tetragonal AlCo₄Fe₂Si [P4/mmm, tetragonal] by r2SCAN → net magnetic moment 11.00 μB/formula unit
monoclinic FeP₂Ru [P2₁/m, monoclinic] by PBEsol → net magnetic moment 0.25 μB/formula unit
hexagonal C₄Ga₄Si [P6₃mc, hexagonal] by HSE06 → net magnetic moment 0.00 μB/formula unit
monoclinic Ga₃RhY₂ [Cm, monoclinic] by r2SCAN → net magnetic moment 0.00 μB/formula unit
ikunolite (Bi₄S₃) by r2SCAN+D4 → net magnetic moment 0.00 μB/formula unit
Sc5Pd4Si6 [Immm] by r2SCAN → net magnetic moment 0.00 μB/formula unit
tetragonal BeCoNpP₂ [I4̄m2, tetragonal] by r2SCAN → net magnetic moment 3.68 μB/formula unit
tetragonal ScTi₅W₂Zn₄ [I4/mmm, tetragonal] by r2SCAN+D3(BJ) (remark: another spin order may be lower) → net magnetic moment 1.24 μB/formula unit